Simulation summary

1. monoclinic K3Sb2(NO3)2F7 [C2/m, #12]: DFT (r2SCAN) Vzz at the Sb nucleus -36.2 ×10²¹ V/m², quadrupole asymmetry parameter for antimony 0.12, Sb NQCC (absolute value) 475 MHz, max. NQR freq. (Sb) 142 MHz, Vzz at the N nucleus 0.22 ×10²¹ V/m², quadrupole asymmetry parameter for nitrogen 0.64
2. BaAuGa2 [R-3m]: DFT (r2SCAN) Vzz at the Ba nucleus -3.01 ×10²¹ V/m², quadrupole asymmetry parameter for barium 0.00, Ba NQCC (absolute value) 17.2 MHz, max. NQR freq. (Ba) 8.59 MHz, Vzz at the Ga nucleus 1.99 ×10²¹ V/m², quadrupole asymmetry parameter for gallium 0.00
3. La2ScZnO [P4/mmm]: DFT (r2SCAN) Vzz at the O nucleus -2.52 ×10²¹ V/m², quadrupole asymmetry parameter for oxygen 0.00, O NQCC (absolute value) 1.56 MHz, max. NQR freq. (O) 0.467 MHz
4. orthorhombic TaFeCo [Imma, #74]: DFT (r2SCAN) Vzz at the Co nucleus -3.59 ×10²¹ V/m², quadrupole asymmetry parameter for cobalt 0.15, Co NQCC (absolute value) 36.5 MHz, max. NQR freq. (Co) 7.80 MHz
5. hexagonal YZn2Ga [P6_3/mmc, #194]: DFT (r2SCAN) Vzz at the Y nucleus 1.41 ×10²¹ V/m², quadrupole asymmetry parameter for yttrium 0.00, Vzz at the Zn nucleus 0.69 ×10²¹ V/m², quadrupole asymmetry parameter for zinc 0.00, Zn NQCC (absolute value) 2.04 MHz, max. NQR freq. (Zn) 0.611 MHz
6. rhombohedral BaTcF6 [R-3, #148]: DFT (r2SCAN) Vzz at the Ba nucleus 4.62 ×10²¹ V/m², quadrupole asymmetry parameter for barium 0.00, Ba NQCC (absolute value) 26.4 MHz, max. NQR freq. (Ba) 13.2 MHz, Vzz at the Tc nucleus -2.69 ×10²¹ V/m², quadrupole asymmetry parameter for technetium 0.00
7. orthorhombic SrMg5In7 [Imm2, #44]: DFT (r2SCAN) Vzz at the Sr nucleus -1.17 ×10²¹ V/m², quadrupole asymmetry parameter for strontium 0.80, Sr NQCC (absolute value) 8.64 MHz, max. NQR freq. (Sr) 1.36 MHz
8. orthorhombic Y2RuIrZn [Imm2, #44]: DFT (r2SCAN) Vzz at the Y nucleus -7.27 ×10²¹ V/m², quadrupole asymmetry parameter for yttrium 0.53, Vzz at the Ru nucleus -11.1 ×10²¹ V/m², Ru NQCC (absolute value) 123 MHz, max. NQR freq. (Ru) 36.0 MHz
9. orthorhombic Y2ZnTe [Cmcm, #63]: r2SCAN+rVV10 Vzz at the Zn nucleus -3.15 ×10²¹ V/m², quadrupole asymmetry parameter for zinc 0.48, Zn NQCC (absolute value) 9.30 MHz, max. NQR freq. (Zn) 2.68 MHz, Vzz at the Te nucleus -2.32 ×10²¹ V/m², quadrupole asymmetry parameter for tellurium 0.41
10. Ba2CuGe2O7 [P-421m]: DFT (r2SCAN) Vzz at the Ba nucleus -13.3 ×10²¹ V/m², quadrupole asymmetry parameter for barium 0.25, Ba NQCC (absolute value) 75.9 MHz, max. NQR freq. (Ba) 38.4 MHz, Vzz at the Cu nucleus -17.7 ×10²¹ V/m², quadrupole asymmetry parameter for copper 0.00
11. cubic Rb2KFeF6: r2SCAN+U Vzz at the Rb nucleus 0.00 ×10²¹ V/m², Vzz at the K nucleus 0.00 ×10²¹ V/m², Vzz at the Fe nucleus 0.00 ×10²¹ V/m², Vzz at the F nucleus 5.10 ×10²¹ V/m², quadrupole asymmetry parameter for fluorine 0.00
12. La4NTeSe2 [Cmcm]: r2SCAN+rVV10 Vzz at the Se nucleus 2.03 ×10²¹ V/m², quadrupole asymmetry parameter for selenium 0.00
13. Ta2Ni [Fmmm]: DFT (r2SCAN) Vzz at the Ta nucleus 5.80 ×10²¹ V/m², quadrupole asymmetry parameter for tantalum 0.81, Ta NQCC (absolute value) 444 MHz, max. NQR freq. (Ta) 88.5 MHz, Vzz at the Ni nucleus -3.17 ×10²¹ V/m², quadrupole asymmetry parameter for nickel 0.33
14. Cr2FeB2 [P4/mbm]: DFT (r2SCAN) Vzz at the Cr nucleus 0.98 ×10²¹ V/m², quadrupole asymmetry parameter for chromium 0.92, Cr NQCC (absolute value) 3.55 MHz, max. NQR freq. (Cr) 2.01 MHz, Vzz at the Fe nucleus 1.26 ×10²¹ V/m², quadrupole asymmetry parameter for iron 0.00
15. rhombohedral K4Ru(NO2)6 (potassium hexanitroruthenate(II)) [R-3, #148]: DFT (r2SCAN) Vzz at the Ru nucleus 0.47 ×10²¹ V/m², quadrupole asymmetry parameter for ruthenium 0.00, Ru NQCC (absolute value) 5.21 MHz, max. NQR freq. (Ru) 1.56 MHz, Vzz at the N nucleus -8.21 ×10²¹ V/m², quadrupole asymmetry parameter for nitrogen 0.22
16. Cs2TlPb2F7 [C2/m]: DFT (r2SCAN) Vzz at the Cs nucleus -7.75 ×10²¹ V/m², quadrupole asymmetry parameter for cesium 0.82, Cs NQCC (absolute value) 0.643 MHz, max. NQR freq. (Cs) 0.128 MHz, Vzz at the Tl nucleus -10.5 ×10²¹ V/m², quadrupole asymmetry parameter for thallium 0.45
17. CaCd2NpO6 [R3]: r2SCAN+U Vzz at the Ca nucleus 0.64 ×10²¹ V/m², quadrupole asymmetry parameter for calcium 0.00, Ca NQCC (absolute value) 0.636 MHz, max. NQR freq. (Ca) 0.136 MHz
18. orthorhombic Ca3MnN4 [Pnma, #62]: DFT (r2SCAN) Vzz at the Mn nucleus -3.10 ×10²¹ V/m², quadrupole asymmetry parameter for manganese 0.47, Mn NQCC (absolute value) 24.8 MHz, max. NQR freq. (Mn) 7.14 MHz
19. orthorhombic V2WP3 [Pmc2_1, #26]: DFT (r2SCAN) Vzz at the W nucleus -7.03 ×10²¹ V/m², quadrupole asymmetry parameter for tungsten 0.36
20. monoclinic NaB3SeO7 [P2_1/c, #14]: DFT (r2SCAN) Vzz at the Na nucleus -0.79 ×10²¹ V/m², quadrupole asymmetry parameter for sodium 0.29, Na NQCC (absolute value) 1.98 MHz, max. NQR freq. (Na) 1.00 MHz, Vzz at the Se nucleus -38.5 ×10²¹ V/m², quadrupole asymmetry parameter for selenium 0.27
21. tetragonal SrYBi [I4/mmm, #139]: r2SCAN+rVV10 Vzz at the Bi nucleus -0.86 ×10²¹ V/m², quadrupole asymmetry parameter for bismuth 0.00, Bi NQCC (absolute value) 8.78 MHz, max. NQR freq. (Bi) 1.46 MHz
22. trigonal YbMg2Sb2 [P-3m1, #164]: r2SCAN+rVV10 Vzz at the Mg nucleus 0.04 ×10²¹ V/m², Vzz at the Sb nucleus 1.01 ×10²¹ V/m², quadrupole asymmetry parameter for antimony 0.00, Sb NQCC (absolute value) 13.3 MHz, max. NQR freq. (Sb) 3.99 MHz
23. chalcopyrite copper gallium diselenide [I-42d, #122]: DFT (r2SCAN) Vzz at the Cu nucleus 0.69 ×10²¹ V/m², quadrupole asymmetry parameter for copper 0.00, Cu NQCC (absolute value) 3.70 MHz, max. NQR freq. (Cu) 1.85 MHz, Vzz at the Ga nucleus -0.26 ×10²¹ V/m², quadrupole asymmetry parameter for gallium 0.00
24. tetragonal Ta2MoSi2 [P4/mbm, #127]: DFT (r2SCAN) Vzz at the Ta nucleus -2.58 ×10²¹ V/m², quadrupole asymmetry parameter for tantalum 0.73, Ta NQCC (absolute value) 198 MHz, max. NQR freq. (Ta) 40.0 MHz, Vzz at the Mo nucleus 3.96 ×10²¹ V/m², quadrupole asymmetry parameter for molybdenum 0.00